DFT results

* neptunium tantalum nitride NpTa2N5 in #63: r2SCAN shifted to the HSE06 gap n (E ∥ a, λ = 589 nm) 3.27, refractive index for 589 nm light polarised parallel to the b-axis 3.33, refractive index for 589 nm light polarised parallel to the c-axis 3.71
* gallium aluminum arsenide Ga3AlAs4 in #4, Cd_Ga (site 3 of 3), 1 in 12: SCAN+rVV10 (remark: doubtful: it includes the strain energy of another functional's geometry) energy of substitution 0.73 eV
* Mo5B3 in I4/mcm: r2SCAN meta-GGA L* value 78, CIELAB a* 3, colour coordinate b* 7, CIELAB chroma C* 8
* sodium gallium rhodium oxide Na3Ga2RhO6 in #12: r2SCAN meta-GGA E_form -1.83 eV atom⁻¹